DFT results

At the HSE12 level, Al4Ni2TaTi (space group Pmm2) shows a unit cell volume (Z = 1) of 113.8 Å³.
At the r2SCAN level, Cd4SSe3 (space group P-43m) shows a unit cell volume of 223.6 Å³ and a number of atoms in the cell of 8.
At the HSE06 level, Au4Ag3CdIn (space group Cm) shows a unit-cell volume (Z = 2) of 328.2 Å³.
According to PBEsol, O3SrTi (space group R3m) has a volume of the unit cell (hexagonal axes, 15 atoms) of 177.4 Å³ and a volume per atom of 11.82 Å³.
According to PET-MAD-S 1.6 (machine-learned potential), Cd2Sn2AsBiSb2 (space group C2) has a unit cell volume (Z = 2) of 541.8 Å³ and a volume per atom of 33.86 Å³.
At the r2SCAN+rVV10 level, Ag2CeBr6 (space group P-31m) shows a conventional cell volume of 263.8 Å³, a number of formula units Z of 1 and a volume per atom of 29.31 Å³.
At the r2SCAN level, Pd6SiY (space group P4/mmm) shows a cell volume (Z = 1) of 125.6 Å³ and a volume per atom of 15.71 Å³.
At the r2SCAN level, CoFeSiTa (space group F-43m) shows a conventional cell volume of 198.0 Å³ and a number of atoms in the cell of 16.